According to r²SCAN with HSE06 band edges, NiZr in contact with a-HfO2 (remark: a learned potential made the glass; doubtful) has a p-type Schottky barrier height of 4.223 eV.
At the r²SCAN+rVV10 level, triclinic KCu2HfBr8 (P-1, #2) shows a theoretical bandgap energy of 0.38 eV.
According to r²SCAN with HSE06 band edges, antisite germanium on the selenium sublattice in olivine-type Mg2GeSe4 (8d site (0.17, 0.52, 0.25), growth conditions most favorable to the defect) has an E_f(q = -2, EF = E_VBM) of 6.83 eV.
According to HSE06, monoclinic LiGeSbSe3 (P21, #4) has a theoretical bandgap energy of 0.69 eV.
According to PET-MAD-S 1.6 (machine-learned potential), parkerite-type Pd3Bi2Se2 has a cell volume per atom of 22.4 Å³/atom.
According to BEEF-vdW, tetragonal UAuSb2 (P4/nmm, #129) (remark: not the ground state) has a theoretical bandgap energy of 0.00 eV.
According to r²SCAN+U, monoclinic Ca2CeMoO6 (P21/c, #14) has an n-type DOS effective mass of 5.6 m_e, an effective DOS Nc (T = 300 K) of 3.3e+20 cm⁻³, an energy difference from the first conduction band to the next with the same spin of 0.00 eV, a ΔE from CBM to opposite-spin CBM of 0.17 eV, an effective mass of holes of 2.5 m_e and an effective hole mass for density of states calculations of 3.1 m_e.
According to PET-MAD-S 1.6 (machine-learned potential), tetragonal Sn2PbSSeTe (I4mm, #107) has a ΔEf of -0.43 eV/atom.